{"formula": "K5Na5Ga2O8", "sg": "No. 8", "xc": "r2SCAN meta-GGA", "cell volume V [Å³]": 638.8, "number of formula units Z": 2}